Calculated properties

compound & symmetry & method & result \\
\hline
Sm$_2$MnTiO$_6$ & P2$_1$/c, #14 & r²SCAN+U & mean free path at which the normalized cumulative κ$_{ph}$ reaches 0.5 at room temperature in r²SCAN+U BTE calculations 49.4 nm; four-phonon scattering fraction for heat-carrying modes at room temperature from the Boltzmann transport equation with r2SCAN+U 10.0 %; κ$_L$/κ$_L$,bulk for 50 nm grains at room temperature (r2SCAN+U) 58.9 % \\
Cs$_3$CuO$_3$ & Pbca, #61 & r²SCAN+U & mean free path at which the normalized cumulative κ$_{ph}$ reaches 0.5 at room temperature in r²SCAN+U BTE calculations 4.5 nm; four-phonon scattering fraction for heat-carrying modes at room temperature from the Boltzmann transport equation with r2SCAN+U 15.0 % \\
SrNb$_4$VO$_{12}$ & P1, #1 & r²SCAN+U & mean free path at which the normalized cumulative κ$_{ph}$ reaches 0.5 at room temperature in r²SCAN+U BTE calculations 25.7 nm; four-phonon scattering fraction for heat-carrying modes at room temperature from the Boltzmann transport equation with r2SCAN+U 5.9 % \\